Calculated properties

CoPd (P-6m2) | PET-OMat-S (machine-learned potential) | volume of the conventional unit cell 26.74 Å³ | number of atoms in the cell 2 | volume per atom 13.37 Å³
gray antimony (Sb) | MACE-MPA-0 (machine-learned potential) (remark: doubtful: it relaxed to a cell whose proportions differ from the given one's by over 8%) | volume of the conventional unit cell (hexagonal axes, 6 atoms) 194.2 Å³ | volume per atom 32.37 Å³
hexagonal WC (P-6m2) | DFT (LDA) | volume of the conventional unit cell (Z = 1) 20.25 Å³ | volume per atom 10.13 Å³
Pb2Ni3O8 (C2/m) | r²SCAN+U | volume of the conventional unit cell (26 atoms) 342.2 Å³
elpasolite cesium lithium yttrium bromide | PET-MAD-S 1.6+D3(BJ) (machine-learned potential) | volume of the conventional unit cell (Z = 4) 1320 Å³
YMo2B6 (P6/mmm) | r²SCAN+rVV10 | volume of the conventional unit cell 86.56 Å³ | number of atoms in the cell 9
gamma-glycine (C2H5NO2) (P31) | r²SCAN+D3(BJ) | volume of the conventional unit cell 225.7 Å³ | number of atoms in the cell 30 | volume per atom 7.524 Å³
KLiTlSb (R3m) | DFT (LDA) | volume of the conventional unit cell (hexagonal axes, Z = 3) 353.2 Å³ | volume per atom 29.44 Å³